Computed values

1. kesterite-type Cu2ZnSnS4: PBEsol+D3(BJ) volume of the conventional unit cell 302.8 Å³, number of atoms in the cell 16
2. Li2Mn3V2Cl12 (C2/m): PBE unit cell volume (Z = 2) 833.7 Å³